First-principles data

We ran r2SCAN+rVV10 on C8H12FeN2O4S (space group Pmc21, no. 26) and found that its electron effective mass me* along the c direction is 8.9 m₀. When Hf2O(AsO4)2 (space group C2/m) is calculated with r²SCAN, the C44 is 22.6 GPa, the C55 is 55.0 GPa, the C66 is 31.9 GPa, the C15 is -18.1 GPa, the C25 is 10.0 GPa and the C35 is -35.2 GPa. When Na2O7Ti3 (space group P21/m, no. 11) is calculated with HSE06, the computed Eg is 4.8 eV. When it is measured, the optical gap is 3.7 eV (pristine, undoped, UV-vis diffuse reflectance). We ran r²SCAN on Al4FeTi3 (space group P4/mmm, no. 123) and found that its lowest zone-center optical phonon frequency (negative if imaginary) is 112.0 cm⁻¹. When La2P3 (space group R-3m, no. 166) is calculated with r²SCAN, the CIE 1976 lightness is 74, the a* is 4, the CIELAB b* (+ yellow, − blue) is 5 and the C* (CIELAB color) is 6. When NpO6Sr2U (space group P21/c, no. 14) is calculated with r2SCAN+U, the on-site magnetic moment m_U is 1.66 Bohr magnetons and the on-site magnetic moment m_Np is 2.62 Bohr magnetons. We ran r²SCAN on C2Nb4SSn (space group P-6m2, no. 187) and found that its C11 is 280 GPa, its C12 is 97.7 GPa, its C13 is 144 GPa, its C33 is 292 GPa and its C44 is 103 GPa. When B4CoCr4Ni (space group Pmmm, no. 47) (+1% equibiaxial strain in (100)) is calculated with OFR2, the density of states within about 0.2 eV of the Fermi energy is 0.682 states/eV per atom.